Q: What does r²SCAN give for BaSrAg2Zn2 (P-3m1)?
A: The absorption cross section per particle volume (C_abs/V) for a small sphere immersed in water, 400 to 700 nm is 29 μm²/μm³ and the absorption cross section per particle volume (C_abs/V) for a small sphere immersed in water, 700 to 1350 nm is 6.4 μm²/μm³.

Task: estimate the r²SCAN result for YbPb3 (Pm-3m).
Answer: absorption cross section per particle volume (C_abs/V) for a small sphere immersed in water, 400 to 700 nm 10 μm²/μm³ and absorption cross section per particle volume (C_abs/V) for a small sphere immersed in water, 700 to 1350 nm 1.8 μm²/μm³

Task: estimate the r2SCAN+rVV10 result for Ag4AuTe5 (I4/m).
Answer: absorption cross section per particle volume (C_abs/V) for a small sphere immersed in water, 400 to 700 nm 30 μm²/μm³ and absorption cross section per particle volume (C_abs/V) for a small sphere immersed in water, 700 to 1350 nm 2.5 μm²/μm³

Q: What does r²SCAN give for Ca2La3 (R-3m)?
A: The absorption cross section per particle volume (C_abs/V) for a small sphere immersed in water, 400 to 700 nm is 24 μm²/μm³ and the absorption cross section per particle volume (C_abs/V) for a small sphere immersed in water, 700 to 1350 nm is 4.6 μm²/μm³.